Computed values

WGa9 (C2/m) / r2SCAN / unit-cell volume (Z = 16) 3091 Å³ / volume per atom 19.32 Å³
CuSr<sub>2</sub>O<sub>2</sub>Se (P4/mmm) / SevenNet-0 (machine-learned potential) / unit-cell volume (6 atoms) 109.7 Å³ / volume per atom 18.28 Å³
Cr<sub>2</sub>Cu<sub>5</sub>O<sub>10</sub> (P-1) / r2SCAN+U / unit-cell volume (17 atoms) 201.4 Å³ / volume per atom 11.85 Å³
AlCuMn<sub>4</sub>C<sub>2</sub> (P-6m2) / r2SCAN / unit-cell volume 89.12 Å³ / number of atoms in the cell 8
CuLa<sub>3</sub>O<sub>6</sub> (P2/m) / r2SCAN+D3(BJ)-ATM / unit-cell volume 147.5 Å³ / number of formula units Z 1
In<sub>3</sub>Nb<sub>5</sub> (Cmmm) / PBEsol / unit-cell volume (16 atoms) 297.6 Å³ / volume per atom 18.60 Å³
Al<sub>4</sub>As<sub>3</sub>Sb (I-42m) / vdW-DF3-opt2 / unit-cell volume 790.3 Å³ / number of formula units Z 4 / volume per atom 24.70 Å³
stage-1 rubidium graphite / r2SCAN+rVV10 / unit-cell volume 947.5 Å³ / number of formula units Z 8
GaAu<sub>6</sub>Cr (Fmmm) / r2SCAN / unit-cell volume (Z = 4) 544.3 Å³
SnIrCuSe<sub>4</sub> (Imma) / r2SCAN / unit-cell volume 613.4 Å³ / number of formula units Z 4 / volume per atom 21.91 Å³
tin(IV) sulfide (P2<sub>1</sub>) / r2SCAN+SOC / unit-cell volume (12 atoms) 359.5 Å³
ErTa3C4 (Cmmm, No. 65) / r2SCAN / unit-cell volume (16 atoms) 190.1 Å³ / volume per atom 11.88 Å³
NaIn (Fd-3m) / r2SCAN / unit-cell volume 392.6 Å³ / number of formula units Z 8
HfVS3Te (P3m1) / r2SCAN+rVV10 / unit-cell volume 135.7 Å³ / number of formula units Z 1
AuAgCo<sub>2</sub> (P-6m2) / EAM (force field) / unit-cell volume 113.7 Å³ / number of formula units Z 2 / volume per atom 14.21 Å³
Zn<sub>2</sub>CdMg<sub>3</sub>S<sub>6</sub> (Pm) / vdW-DF-cx / unit-cell volume (Z = 1) 269.8 Å³
TiCr<sub>2</sub>Te<sub>4</sub> (C2/m) / PBEsol / unit-cell volume 323.2 Å³ / number of formula units Z 2 / volume per atom 23.08 Å³
YLaO<sub>4</sub> (Cm) / OFR2 / unit-cell volume 166.1 Å³ / number of atoms in the cell 12 / volume per atom 13.84 Å³
Ca<sub>4</sub>Zn<sub>2</sub>SbAsBi<sub>2</sub> (Cm) / r2SCAN / unit-cell volume 551.5 Å³ / number of formula units Z 2
CaCu5V2O12 (P21/m) / r2SCAN / unit-cell volume (40 atoms) 458.4 Å³ / volume per atom 11.46 Å³
KLiZnO2 (P3m1) / LAK / unit-cell volume 64.11 Å³ / number of formula units Z 1
ilmenite cobalt metatitanate / r2SCAN+U / unit-cell volume (hexagonal axes) 310.5 Å³ / number of formula units Z 6
Ag2TeO3 (P21/c) / r2SCAN / unit-cell volume (24 atoms) 367.0 Å³
NiTi<sub>2</sub>As (P2<sub>1</sub>/m) / LDA / unit-cell volume 112.7 Å³ / number of formula units Z 2